Calculated properties

* Al4PN3 [Pm-3m]: AFQMC volume per atom 10.5 Å³ per atom
* Ca5Ge3F [I4/mcm]: r2SCAN ω_p 1.36 eV, rms electron group velocity at E_F 2.07 ×10⁵ m/s, figure of merit ρ_0λ 61.0 ×10⁻¹⁶ Ω m², lowest Drude plasma frequency 1.11 eV, highest plasma frequency ω_p in any direction 1.75 eV, resistivity–mean free path product along the best axis 37.8 ×10⁻¹⁶ Ω m²
* Al2S3 [R-3c]: r2SCAN shifted to the HSE06 gap absorption threshold for vertical transitions at α = 1 μm⁻¹ 4.12 eV, calculated energy difference ΔE (absorption onset minus band gap) 0.75 eV, absorption threshold for vertical transitions at α = 10 μm⁻¹ 4.60 eV, direct absorption coefficient at 589 nm 0.00 per μm, ideal solar cell efficiency for a 0.5 μm thick absorber with direct absorption only 0.0 %
* LiGaSeS [I2₁2₁2₁]: PBEsol volume per atom 21.3 Å³ per atom
* Pd₆Sn₂Ge [P-6]: r2SCAN formation energy -0.50 eV/atom
* cubic SrO(100) on a cubic ZnSe(100) substrate: r2SCAN+rVV10 with HSE06 band edges E_v(SrO) - E_v(ZnSe) -1.42 eV, E_c(SrO) - E_c(ZnSe) 1.01 eV
* La₂Cu₂Ge [C2/m]: r2SCAN smallest copper–copper separation d_min 2.49 Å, nearest-neighbour Cu–Ge distance 2.49 Å, nearest-neighbour La–Cu distance 3.08 Å, nearest-neighbour La–Ge distance 3.13 Å
* C₈H₂₀Cu₃N₂O₁₄P₄ [P-1]: r2SCAN+rVV10 electron effective mass 11.00 m_0
* In2AlMoO6 [R3], at 300 K: r2SCAN+U 100 × F_cubic/F_harmonic at classical thermal displacements 14, Γ_4ph as a percentage of Γ_total for heat-carrying phonons 3, percentage contribution of tunneling to thermal conductivity 2
* Mg₂ZrIn₄Sn [I4/mmm]: r2SCAN zirconium 4d density of states at the Fermi energy per eV per zirconium atom 1.24, indium 5s density of states at the Fermi energy per eV per indium atom 0.090, indium 5p density of states at the Fermi energy per eV per indium atom 0.37, tin 5s density of states at the Fermi energy per eV per tin atom 0.11, tin 5p density of states at the Fermi energy per eV per tin atom 0.47
* 3C-Ag(111)/skutterudite CoSb₃(110) Schottky contact: r2SCAN+rVV10 with HSE06 band edges (remark: this method failed a lab check: a barrier's change between two metals on one substrate) n-type Schottky barrier height 0.706 eV, p-type Schottky barrier height 0.0885 eV
* Mg₃IrZn₈ [P3m1]: optB88-vdW density of states N(E) averaged over approximately E_F ± 0.4 eV 0.270 states/eV per atom
* Ca₅Al₂Sb₆ [Pbam]: HSE06 calculated direct gap E_g^dir 0.63 eV [experiment: optical gap = 0.65 eV (Ca5Ga2As6 type, optical absorption)]
* Y₅RuIn₄ [P4/mmm]: r2SCAN ω_p 3.39 eV, rms electron group velocity at E_F 4.95 ×10⁵ m/s, figure of merit ρ_0λ 24.9 ×10⁻¹⁶ Ω m², lowest Drude plasma frequency 2.89 eV, highest plasma frequency ω_p in any direction 3.61 eV, resistivity–mean free path product along the best axis 23.2 ×10⁻¹⁶ Ω m²
* In₄Ga₂Se₅S [P3m1], uniaxially strained by -1.2% along [1-100]: HSE06+D3 calculated band gap 1.44 eV
* orthorhombic palladium diselenide, at a temperature of 600 K: r2SCAN+rVV10 lattice thermal conductivity (κ_l) along [100] 5.1 W/mK, κ_ph ∥ b 6.4 W/mK, lattice thermal conductivity along [001] 0.54 W/mK